{"formula": "CrB-type CaSi", "xc": "DFT-r2SCAN", "phonon cutoff energy [meV]": 47}
{"formula": "La2Pd2In", "sg": "P4/mbm", "xc": "DFT-r2SCAN", "phonon cutoff energy [meV]": 18}
{"formula": "orthorhombic CuNiMg4La2", "sg": "Amm2, #38", "xc": "DFT-r2SCAN", "phonon cutoff energy [meV]": 32}
{"formula": "Ta5Mo4Mn", "sg": "P4/mmm", "xc": "DFT-r2SCAN", "phonon cutoff energy [meV]": 35}